Q: What does DFT (r2SCAN) give for C-type indium metaphosphate in Cc, monoclinic?
A: The stiffness coefficient c46 is 4.6 GPa.

Task: estimate the DFT (r2SCAN) result for IrGa2 in Cmcm.
Answer: stiffness coefficient c11 276 GPa, stiffness coefficient c12 135 GPa, stiffness coefficient c13 121 GPa, stiffness coefficient c22 328 GPa, stiffness coefficient c23 86.6 GPa and stiffness coefficient c33 333 GPa